DFT results

We ran r2SCAN on Ba$_4$YPt$_3$O$_{12}$ (C2/m, #12) and found that its electrons per atom (filled shells, Ba 5p) is 5.9, its band centre from the Fermi level (filled shells, Ba 5p) is -11.55 eV, its electrons per atom (filled shells, Y 4d) is 1.4, its band centre from the Fermi level (filled shells, Y 4d) is -3.18 eV, its electrons per atom (filled shells, Pt 5d) is 7.5 and its band centre from the Fermi level (filled shells, Pt 5d) is -4.04 eV. We ran r2SCAN+rVV10 on the antiperovskite La$_3$AlN(1 1 1) surface (top layer a half-occupied layer of N, then La$_3$Al) and found that its surface energy is 1.2 J/m². When strontium nitride (C2/m, #12) (-1.5% uniaxial strain parallel to [100]) is calculated with r2SCAN, the longest distance from N to its first shell of neighbours is 2.979 Å and the mean transverse strain is 0.607 %. When C$_{10}$H$_8$CuN$_2$O$_6$PV (P-1, #2) is calculated with r2SCAN+rVV10, the energy above hull is 204 meV/atom, the cohesive energy is 5.32 eV/atom and the density is 2.18 g/cm³. We ran PBEsol on the ordered InP$_{0.75}$As$_{0.25}$(11-20) surface (P3m1, #156) (d$_{slab}$ = 6.3 Å) and found that its surface energy is 0.6 J/m². When BaNa$_6$P (R-3m, #166) is calculated with PBEsol, the formation energy is 0.0 eV per atom. When electrons in PbTi2O6 (C2/m) is calculated with r2SCAN + spin-orbit coupling, the highest power factor over relaxation time (300 K) is 7.2 ×10¹⁰ W/(m K² s), the highest power factor over relaxation time (600 K) is 20 ×10¹⁰ W/(m K² s) and the highest power factor over relaxation time (900 K) is 34 ×10¹⁰ W/(m K² s). We ran HSE06 + spin-orbit coupling on n-type carriers in BaAu$_2$Te$_2$ (I4$_1$/amd, #141) and found that its Seebeck coefficient at 600 K (doping 1e+18 per cm³) is -521 μV/K, its Seebeck coefficient at 600 K (doping 1e+19 per cm³) is -325 μV/K and its Seebeck coefficient at 600 K (doping 1e+20 per cm³) is -144 μV/K. We ran r2SCAN with HSE06 band edges on F on O's site in K2Ca6Si4O15 (P2/c) (site 4g at 0.29 0.49 0.99, in the growth that favours it most) and found that its formation energy with Fermi level at valence band top (charge +1) is -2.87 eV, its formation energy with Fermi level at valence band top (charge 0) is 2.86 eV and its formation energy with Fermi level at valence band top (charge -1) is 8.12 eV. When ordered La$_3$PTe$_{1.5}$S$_{0.5}$ (C2/m, #12) is calculated with r2SCAN+rVV10, the mean Bader charge (La) is 1.57 e, the mean Bader charge (P) is -1.91 e, the mean Bader charge (Te) is -1.34 e and the mean Bader charge (S) is -1.59 e. When magnesium indium selenide (R-3m, #166) (element: Se) is calculated with r2SCAN, initial state alone, the mean initial-state estimate of the Se 3d5/2 binding energy is 52.63 eV and the range of the initial-state estimates of Se 3d5/2 over the sites is 1.14 eV. We ran r2SCAN+rVV10 on AgCd$_2$GaTe$_4$ (I-42m, #121) (at T = 300 K) and found that its lattice thermal conductivity (a) is 2.0 W/(m K), its lattice thermal conductivity (b) is 2.0 W/(m K) and its lattice thermal conductivity (c) is 2.1 W/(m K). When the EuCo$_2$Al$_9$(10-10) surface (P6/mmm, #191) (top layer EuAl, then 2 Al and, on the other side, top layer 2 Al, then Co) is calculated with r2SCAN, the mean surface energy is 1.39 J/m² and the mean tensile surface stress averaged over directions is 0.7 N/m. As measured, Li2O (Fm-3m) has a refractive index of 1.64 (at 590 nm). When anticotunnite lithia is calculated with HSE06+BSE, the binding energy of the lowest direct exciton is 0.943 eV, the energy of the lowest bright exciton is 6.600 eV and the refractive index at 589 nm with excitons is 1.803. When PdPt$_2$B (Imma, #74) is calculated with r2SCAN, the resistivity times mean free path along worst axis is 13.8 ×10⁻¹⁶ Ω m². We ran r2SCAN with HSE06 band edges on a carbon-on-oxygen substitution (C$_\text{O}$) in beta-magnesium diphosphate (C2/m, #12) (Wyckoff 2c, x = 0, y = 0, z = 0.5) and found that its zero phonon line (hole capture at charge -2) is 4.47 eV, its relaxation energy (hole capture at charge -2) is 1.41 eV, its mean phonon energy (hole capture at charge -2) is 81 meV, its lower bound on the Huang Rhys factor (hole capture at charge -2) is 17.4, its classical barrier to nonradiative capture (hole capture at charge -2) is 1.65 eV and its emission peak if radiative (hole capture at charge -2) is 3.06 eV. We ran r2SCAN with HSE06 band edges on a germanium-on-phosphorus substitution (Ge$_\text{P}$) in palladium diphosphide (C2/c, #15) (at the chemical potential limit most favorable to the defect) and found that its formation energy with Fermi level at valence band top (charge 0) is 1.23 eV and its formation energy with Fermi level at valence band top (charge -1) is 1.25 eV. We ran SOGGA on a neutral vacancy on the aluminum sublattice (V$_\text{Al}$) (site 4 of 4) in Rh$_2$Ni$_5$Al$_7$ (P2/m, #10) (28-atom supercell, referenced to the pure elements) and found that its formation energy is 2.8 eV. We ran r2SCAN on the CaTiGeO$_5$(1 1 0) surface (C2/c, #15) (top layer O, then CaGeO) and found that its outer atoms move out from slab middle (O) is -0.39 Å. We ran r2SCAN+rVV10 on Ta$_2$NbTe$_6$ (C2/m, #12) (non-spin-polarized) and found that its formation energy is -0.5 eV per atom. We ran r2SCAN on gold(III) phosphate (C2/c, #15) (at T = 600 K) and found that its lattice thermal conductivity (a) is 6.9 W/(m K), its lattice thermal conductivity (b) is 2.4 W/(m K) and its lattice thermal conductivity (c) is 5.8 W/(m K). We ran r2SCAN+rVV10 on a Nb$_5$Se$_4$(100)/SiC$_2$N$_4$(100) junction and found that its shortest distance across is 2.06 Å and its interface dipole is -1.93 eV. When SrAuIn$_2$Ge (I4mm, #107) (+1% uniaxial strain parallel to [110]) is calculated with PBEsol, the lowest optical phonon at the zone centre (negative if imaginary) is 51.63 cm⁻¹. We ran r2SCAN on Be$_2$Pb$_2$BiSb$_3$ (C2, #5) and found that its formation energy is 0.1 eV per atom.